We ran r2SCAN+rVV10 on monoclinic La<sub>3</sub>Si<sub>3</sub>Cl<sub>2</sub> in No. 12 and found that its elastic constant (C11) is 116 GPa, its elastic constant (C12) is 48.7 GPa, its elastic constant (C13) is 33.7 GPa, its elastic constant (C22) is 105 GPa, its elastic constant (C23) is 46.8 GPa and its elastic constant (C33) is 118 GPa.